{"formula": "TiVN2", "sg": "P-3m1", "case": "3 + 3 superlattice", "xc": "DFT-PBEsol", "mean atomic volume [Å3/atom]": 8.9}
{"formula": "InGa₃N₄", "sg": "P3m1", "case": "mobile electrons", "xc": "HSE06 with spin–orbit coupling", "Seebeck coefficient (1e+18 cm⁻³ doping, 300 K) [μV/K]": -270, "Seebeck coefficient (1e+19 cm⁻³ doping, 300 K) [μV/K]": -104, "Seebeck coefficient (1e+20 cm⁻³ doping, 300 K) [μV/K]": -27}
{"formula": "ScRuPdAl", "sg": "P4mm", "xc": "DFT-r2SCAN", "average Sc Bader charge [e]": 1.55, "average Ru Bader charge [e]": -1.90, "average Pd Bader charge [e]": -1.40, "average Al Bader charge [e]": 1.75}
{"formula": "cadmium telluride (CdTe)", "sg": "P6₄22", "measured": "CdTe (F-43m): formation enthalpy = -102.6 kJ/mol (298 K)", "xc": "DFT-r2SCAN", "enthalpy of formation [eV atom⁻¹]": -0.47}
{"formula": "Ni₃PtO₈", "sg": "P3̄m1", "xc": "RPA@r²SCAN", "ΔE_mix vs. P3̄m1 NiO₂ and P3̄m1 PtO₂ [meV/atom]": 28.51}
{"formula": "VW₄Mo₃", "sg": "Immm", "xc": "DFT-r2SCAN", "width of the hyperbolic frequency range [eV]": 0.00, "average interband ε₂ between 800 and 2500 nm": 28}
{"formula": "SrRuF5", "sg": "C2/c", "xc": "DFT-r2SCAN", "c-axis hole effective mass [m_e]": 2.3}
{"formula": "PbCd₅Se₆", "sg": "R3", "xc": "DFT-PBEsol", "wavenumber of the lowest-lying optical phonon at the Brillouin zone centre (negative if imaginary) [cm^-1]": 27.08}
{"formula": "Hf₃ZrC₃N", "sg": "P6₃mc", "xc": "DFT-r2SCAN", "mean atomic volume [Å3/atom]": 12.4}
{"formula": "Ca2Rh2Si", "sg": "C2/c", "xc": "DFT-r2SCAN", "Ca 3d contribution to N(EF) in states per eV per Ca atom": 0.24, "Rh 4d contribution to N(EF) in states per eV per Rh atom": 0.44, "Si 3p contribution to N(EF) in states per eV per Si atom": 0.64}
{"formula": "YNiAuZn", "sg": "R3m", "case": "on the lattice of YNiCuZn", "xc": "SevenNet-l3i5 (machine-learned potential)", "wavenumber of the lowest-lying optical phonon at the Brillouin zone centre (negative if imaginary) [cm^-1]": 94.11}
{"formula": "Cu₃Ge₂Nb₂O₁₂", "sg": "P1̄", "xc": "r²SCAN+U", "bulk modulus B [GPa]": 94}
{"formula": "Ba8Sb4H2O", "sg": "I4/mmm", "case": "(101) surface, ending in BaO over Ba, from the bulk band edges", "xc": "r²SCAN+rVV10", "surface electron affinity (EA) [eV]": 1.48}
{"formula": "LiPbB₅O₁₀", "sg": "P2₁/c", "xc": "DFT-r2SCAN", "enthalpy of formation [eV atom⁻¹]": -2.24}
{"formula": "Mg₄CuPdGe₂", "sg": "P6̄m2", "xc": "PET-OMat-S (machine-learned potential)", "Hill shear modulus [GPa]": 30.69, "isotropic Young's modulus in the Voigt–Reuss–Hill (VRH) scheme [GPa]": 79.48, "single-crystal elastic constant C11 [GPa]": 122.6, "single-crystal elastic constant C12 [GPa]": 71.38, "single-crystal elastic constant C13 [GPa]": 29.26, "single-crystal elastic constant C33 [GPa]": 94.64}
{"formula": "Cd(HSO₄)₂", "sg": "P2₁/c", "xc": "DFT-HSE06", "computed minimum direct band gap [eV]": 6.47, "computed E_gap with SO coupling [eV]": 6.47}